Crystal	Theory	Average nearest-neighbor distance around Sc (CN = 6) [Å]
wolframite-type ScNbO4	r²SCAN	2.125